Simulation summary

We ran HSE on ZnCuCa (space group Imma, #74) and found that its volume of the unit cell is 233.6 Å³ and its number of atoms in the cell is 12.
When In$_2$ScY$_2$ (space group P4/mbm, #127) is calculated with PET-MAD-S 1.6 (machine-learned potential), the unit cell volume (Z = 2) is 273.5 Å³.
We ran AM05 on Hg3AsBi (space group Cmme) (remark: doubtful: it relaxed to a cell whose proportions differ from the given one's by over 8%) and found that its unit cell volume is 517.5 Å³ and its number of formula units Z is 4.
When Fe$_3$Mn (space group P4/mmm, #123) is calculated with GGA-PBE, the unit-cell volume (4 atoms) is 45.48 Å³ and the volume per atom is 11.37 Å³.
When PtK$_2$I$_2$F$_2$ (space group Immm, #71) is calculated with r²SCAN, the unit cell volume is 413.4 Å³, the number of atoms in the cell is 14 and the volume per atom is 29.53 Å³.
We ran SevenNet-0 (machine-learned potential) on SnHgCu$_2$Se$_4$ (space group Amm2, #38) and found that its cell volume (16 atoms) is 410.6 Å³.
We ran r²SCAN on yttrium oxide fluoride (YOF) (space group Pnma, #62) and found that its cell volume V is 147.6 Å³ and its number of atoms in the cell is 12.
We ran r2SCANh on Al$_2$GaP$_3$ (space group Cmc2$_1$, #36) and found that its unit cell volume is 489.4 Å³ and its number of formula units Z is 4.
We ran r²SCAN on Ti6TaIn3 (space group P21/m) and found that its unit cell volume (20 atoms) is 369.8 Å³.
We ran PET-MAD-S 1.6 (machine-learned potential) on CSn2N4 (space group Pm) and found that its volume of the conventional unit cell (14 atoms) is 178.5 Å³.
When cuprous iodide (CuI) (space group Pnma, #62) is calculated with HSE06+D3, the conventional cell volume (Z = 4) is 204.3 Å³.
We ran r²SCAN on Mn$_3$LiGe$_2$Te$_6$ (space group C2/m, #12) and found that its unit cell volume (24 atoms) is 603.8 Å³.
We ran HSE06+D3 on ordered GaTe$_{0.375}$Se$_{0.625}$ (space group Cm, #8) and found that its cell volume (32 atoms) is 867.8 Å³.
When ZnNiPdLa (space group R3m, #160) is calculated with HSE, the unit cell volume (hexagonal axes) is 233.5 Å³ and the number of formula units Z is 3.
We ran r²SCAN on Mg4CdZnSe6 (space group P2/m) and found that its volume of the conventional unit cell (12 atoms) is 248.1 Å³.
We ran rVV10 on Na3Ba3AsSb2 (space group P-62m) and found that its cell volume V is 308.2 Å³ and its number of formula units Z is 1.